First-principles data

crystal  symmetry  functional  result  measured
PuOs2  P6_3/mmc, no. 194  r2SCAN meta-GGA  hull distance 0.0 meV atom⁻¹; cohesive energy of the solid 6.69 eV per atom; density of states at the Fermi energy 1.23 per eV per atom; bare electronic specific heat coefficient γ 8.67 mJ/(mol K²); crystallographic density Dx 19.23 g cm⁻³; energy of formation including the spin-orbit interaction -0.267 eV per atom  density 19.2 g/cm³ (MgZn2 type, X-ray)
TaAuAl  I4mm, no. 107  r2SCAN meta-GGA  hull distance 86 meV atom⁻¹; cohesive energy of the solid 5.25 eV per atom; density of states at the Fermi energy 0.56 per eV per atom; bare electronic specific heat coefficient γ 3.99 mJ/(mol K²); crystallographic density Dx 13.62 g cm⁻³; energy of formation including the spin-orbit interaction -0.276 eV per atom  -
Sr2CaAl9  R-3m, no. 166  r2SCAN meta-GGA  hull distance 65 meV atom⁻¹; cohesive energy of the solid 3.39 eV per atom; density of states at the Fermi energy 0.41 per eV per atom; bare electronic specific heat coefficient γ 11.5 mJ/(mol K²); crystallographic density Dx 2.95 g cm⁻³  -
Rh2AuAl  P4/mmm, no. 123  r2SCAN meta-GGA  hull distance 89 meV atom⁻¹; cohesive energy of the solid 4.97 eV per atom; density of states at the Fermi energy 0.67 per eV per atom; bare electronic specific heat coefficient γ 6.28 mJ/(mol K²); crystallographic density Dx 12.29 g cm⁻³; energy of formation including the spin-orbit interaction -0.499 eV per atom  -
Ca2NiIrSn2  Ibam, no. 72  r2SCAN meta-GGA  hull distance 42 meV atom⁻¹; cohesive energy of the solid 4.28 eV per atom; density of states at the Fermi energy 0.62 per eV per atom; bare electronic specific heat coefficient γ 8.76 mJ/(mol K²); crystallographic density Dx 6.90 g cm⁻³; energy of formation including the spin-orbit interaction -0.530 eV per atom  -
Pt4Cu7  P1, no. 1  r2SCAN meta-GGA  hull distance 41 meV atom⁻¹; cohesive energy of the solid 4.67 eV per atom; density of states at the Fermi energy 0.41 per eV per atom; bare electronic specific heat coefficient γ 10.7 mJ/(mol K²); crystallographic density Dx 14.19 g cm⁻³; energy of formation including the spin-orbit interaction -0.121 eV per atom  -
La4InBiO  Cmcm  r2SCAN+rVV10  hull distance 81 meV atom⁻¹; cohesive energy of the solid 5.02 eV per atom; density of states at the Fermi energy 0.70 per eV per atom; bare electronic specific heat coefficient γ 11.48 mJ/(mol K²); crystallographic density Dx 7.12 g cm⁻³; energy of formation including the spin-orbit interaction -1.448 eV per atom  -
YMn2Si2  I4/mmm, no. 139  r2SCAN meta-GGA  hull distance 0.0 meV atom⁻¹; cohesive energy of the solid 4.61 eV per atom; density of states at the Fermi energy 0.38 per eV per atom; bare electronic specific heat coefficient γ 4.45 mJ/(mol K²); crystallographic density Dx 5.36 g cm⁻³  density 5.18 g/cm³ (ThCr2Si2 type, powder, 293 K, from lattice constants, neutron diffraction)
SrPd6Ga12  R-3m, no. 166  r2SCAN meta-GGA  hull distance 48 meV atom⁻¹; cohesive energy of the solid 3.69 eV per atom; density of states at the Fermi energy 0.21 per eV per atom; bare electronic specific heat coefficient γ 9.5 mJ/(mol K²); crystallographic density Dx 7.91 g cm⁻³  -
HfTiNiIr  F-43m, no. 216  r2SCAN meta-GGA  hull distance 90 meV atom⁻¹; cohesive energy of the solid 6.37 eV per atom; density of states at the Fermi energy 0.93 per eV per atom; bare electronic specific heat coefficient γ 8.76 mJ/(mol K²); crystallographic density Dx 12.78 g cm⁻³; energy of formation including the spin-orbit interaction -0.674 eV per atom  -
HfNi6Sb  P4/mmm, no. 123  r2SCAN meta-GGA  hull distance 29 meV atom⁻¹; cohesive energy of the solid 4.89 eV per atom; density of states at the Fermi energy 0.40 per eV per atom; bare electronic specific heat coefficient γ 7.60 mJ/(mol K²); crystallographic density Dx 10.76 g cm⁻³; energy of formation including the spin-orbit interaction -0.287 eV per atom  -
La4Al  C2/m  r2SCAN meta-GGA  hull distance 46 meV atom⁻¹; cohesive energy of the solid 4.02 eV per atom; density of states at the Fermi energy 0.86 per eV per atom; bare electronic specific heat coefficient γ 10.10 mJ/(mol K²); crystallographic density Dx 5.87 g cm⁻³  -
Y3AgGa  Cmcm, no. 63  r2SCAN meta-GGA  hull distance 56 meV atom⁻¹; cohesive energy of the solid 4.02 eV per atom; density of states at the Fermi energy 0.63 per eV per atom; bare electronic specific heat coefficient γ 7.40 mJ/(mol K²); crystallographic density Dx 5.77 g cm⁻³  -
HfZr5In4  P4/mmm, no. 123  r2SCAN meta-GGA  hull distance 23 meV atom⁻¹; cohesive energy of the solid 4.79 eV per atom; density of states at the Fermi energy 0.70 per eV per atom; bare electronic specific heat coefficient γ 16.5 mJ/(mol K²); crystallographic density Dx 8.16 g cm⁻³; energy of formation including the spin-orbit interaction -0.351 eV per atom  -
BaPt4Ga2  P4_2/mnm, no. 136  r2SCAN meta-GGA  hull distance 96 meV atom⁻¹; cohesive energy of the solid 5.07 eV per atom; density of states at the Fermi energy 0.47 per eV per atom; bare electronic specific heat coefficient γ 7.84 mJ/(mol K²); crystallographic density Dx 13.63 g cm⁻³; energy of formation including the spin-orbit interaction -0.694 eV per atom  -
Ba6AgSe2I3  C2/m, no. 12  r2SCAN+rVV10  hull distance 23 meV atom⁻¹; cohesive energy of the solid 3.82 eV per atom; density of states at the Fermi energy 0.30 per eV per atom; bare electronic specific heat coefficient γ 8.5 mJ/(mol K²); crystallographic density Dx 5.05 g cm⁻³; energy of formation including the spin-orbit interaction -1.620 eV per atom  -
CoRu5Al6  Immm  r2SCAN meta-GGA  hull distance 9 meV atom⁻¹; cohesive energy of the solid 5.49 eV per atom; density of states at the Fermi energy 0.79 per eV per atom; bare electronic specific heat coefficient γ 22.2 mJ/(mol K²); crystallographic density Dx 7.72 g cm⁻³  -
Mg4Hf  I4/mmm, no. 139  r2SCAN meta-GGA  hull distance 56 meV atom⁻¹; cohesive energy of the solid 2.59 eV per atom; density of states at the Fermi energy 0.47 per eV per atom; bare electronic specific heat coefficient γ 5.55 mJ/(mol K²); crystallographic density Dx 4.17 g cm⁻³; energy of formation including the spin-orbit interaction 0.054 eV per atom  -
Hf4InAl  C2/m, no. 12  r2SCAN meta-GGA  hull distance 51 meV atom⁻¹; cohesive energy of the solid 5.48 eV per atom; density of states at the Fermi energy 0.46 per eV per atom; bare electronic specific heat coefficient γ 6.48 mJ/(mol K²); crystallographic density Dx 11.36 g cm⁻³; energy of formation including the spin-orbit interaction -0.244 eV per atom  -
Co2MnGe  P4/mmm, no. 123  r2SCAN meta-GGA  hull distance 72 meV atom⁻¹; cohesive energy of the solid 4.34 eV per atom; density of states at the Fermi energy 0.32 per eV per atom; bare electronic specific heat coefficient γ 3.04 mJ/(mol K²); crystallographic density Dx 8.79 g cm⁻³  -
SmCoGa4  Cmcm, no. 63  r2SCAN meta-GGA  hull distance 12 meV atom⁻¹; density of states at the Fermi energy 0.32 per eV per atom; bare electronic specific heat coefficient γ 4.56 mJ/(mol K²); crystallographic density Dx 7.89 g cm⁻³  -
Ag2InBr8  C2/m, no. 12  r2SCAN+rVV10  hull distance 112 meV atom⁻¹; cohesive energy of the solid 2.32 eV per atom; density of states at the Fermi energy 0.77 per eV per atom; bare electronic specific heat coefficient γ 19.9 mJ/(mol K²); crystallographic density Dx 4.64 g cm⁻³  -
Y5MgCu4  P4/mmm, no. 123  r2SCAN meta-GGA  hull distance 22 meV atom⁻¹; cohesive energy of the solid 3.98 eV per atom; density of states at the Fermi energy 0.66 per eV per atom; bare electronic specific heat coefficient γ 15.6 mJ/(mol K²); crystallographic density Dx 5.40 g cm⁻³  -
ScMo3B4  Amm2, no. 38  r2SCAN meta-GGA  hull distance 50 meV atom⁻¹; cohesive energy of the solid 6.29 eV per atom; density of states at the Fermi energy 0.35 per eV per atom; bare electronic specific heat coefficient γ 6.64 mJ/(mol K²); crystallographic density Dx 7.30 g cm⁻³  -
AgPdTe  F-43m, no. 216  r2SCAN meta-GGA  hull distance 69 meV atom⁻¹; cohesive energy of the solid 3.27 eV per atom; density of states at the Fermi energy 0.47 per eV per atom; bare electronic specific heat coefficient γ 3.33 mJ/(mol K²); crystallographic density Dx 8.79 g cm⁻³; energy of formation including the spin-orbit interaction -0.178 eV per atom  -
BaLa2YRu  P4/mmm, no. 123  r2SCAN meta-GGA  hull distance 96 meV atom⁻¹; cohesive energy of the solid 4.19 eV per atom; density of states at the Fermi energy 0.97 per eV per atom; bare electronic specific heat coefficient γ 11.40 mJ/(mol K²); crystallographic density Dx 5.52 g cm⁻³  -
Zr2NbAl  Cmcm, no. 63  r2SCAN meta-GGA  hull distance 50 meV atom⁻¹; cohesive energy of the solid 5.60 eV per atom; density of states at the Fermi energy 0.74 per eV per atom; bare electronic specific heat coefficient γ 7.00 mJ/(mol K²); crystallographic density Dx 6.34 g cm⁻³  -
Pd2SnBi  Pmmn, no. 59  r2SCAN meta-GGA  hull distance 13 meV atom⁻¹; cohesive energy of the solid 3.83 eV per atom; density of states at the Fermi energy 0.47 per eV per atom; bare electronic specific heat coefficient γ 4.48 mJ/(mol K²); crystallographic density Dx 10.52 g cm⁻³; energy of formation including the spin-orbit interaction -0.362 eV per atom  -
FePd8  I4/mmm, no. 139  r2SCAN meta-GGA  hull distance 0.0 meV atom⁻¹; cohesive energy of the solid 4.27 eV per atom; density of states at the Fermi energy 0.76 per eV per atom; bare electronic specific heat coefficient γ 16.11 mJ/(mol K²); crystallographic density Dx 11.4 g cm⁻³  -
Sc4MgO  C2/c  r2SCAN meta-GGA  hull distance 67 meV atom⁻¹; cohesive energy of the solid 4.48 eV per atom; density of states at the Fermi energy 0.88 per eV per atom; bare electronic specific heat coefficient γ 12.54 mJ/(mol K²); crystallographic density Dx 3.06 g cm⁻³  -
MgZr2Co3  P4/mmm, no. 123  r2SCAN meta-GGA  hull distance 57 meV atom⁻¹; cohesive energy of the solid 4.72 eV per atom; density of states at the Fermi energy 0.38 per eV per atom; bare electronic specific heat coefficient γ 5.40 mJ/(mol K²); crystallographic density Dx 6.68 g cm⁻³  -
LaAuAl4Ge2  R-3m, no. 166  r2SCAN meta-GGA  hull distance 0.0 meV atom⁻¹; cohesive energy of the solid 4.23 eV per atom; density of states at the Fermi energy 0.20 per eV per atom; bare electronic specific heat coefficient γ 3.84 mJ/(mol K²); crystallographic density Dx 5.87 g cm⁻³; energy of formation including the spin-orbit interaction -0.566 eV per atom  -